Mo4TiNb2 (R3m) / DFT (PBEsol) / lowest optical phonon frequency at Γ (imaginary shown as negative) 154.9 1/cm / phonon resistivity ρph perpendicular to c at T = 300 K 11.76 micro-ohm cm / c-axis electron-phonon resistivity at 300 K 10.82 micro-ohm cm / electron-phonon mass enhancement parameter λ 0.326 / electron mean free path at 300 K 8.792 nm
CaN2Cl2 (C2/m), +0.8% biaxial strain in the (001) plane / rVV10 / lowest optical phonon frequency at Γ (imaginary shown as negative) 36.32 1/cm
GaIn2La3 (P-3m1), +0.75% uniaxial strain along [11-20] / PET-OMAD-S (machine-learned potential) (remark: doubtful: this method may have relaxed the cell to another structure than the given one) / lowest optical phonon frequency at Γ (imaginary shown as negative) 24.77 1/cm
PbCs2Cl2At2 (I4/mmm), -1% uniaxial strain along [110] / DFT (PBEsol) / lowest optical phonon frequency at Γ (imaginary shown as negative) 19.28 1/cm / mean electronic dielectric constant ε∞ 4.147 / directionally averaged long-wavelength refractive index 2.036
NaMgBO3 (P-1) / DFT (PBEsol) / lowest optical phonon frequency at Γ (imaginary shown as negative) 124.6 1/cm / mean electronic dielectric constant ε∞ 2.717 / directionally averaged long-wavelength refractive index 1.648
AgInSe2 (R-3m), +1.5% uniaxial strain along [1-100], other dimensions held / PET-OMAD-S (machine-learned potential) / lowest optical phonon frequency at Γ (imaginary shown as negative) 54.64 1/cm
Mn3Nb2Sc (P4/mmm), at 8 GPa / r2SCAN meta-GGA (remark: doubtful: the cells may be in different spin or electronic states, so their differences needn't come from the stated change) / lowest optical phonon frequency at Γ (imaginary shown as negative) 91.87 1/cm
AgYS2 (P212121), on the lattice of YAgSe2 / r2SCAN meta-GGA / lowest optical phonon frequency at Γ (imaginary shown as negative) 11.58 1/cm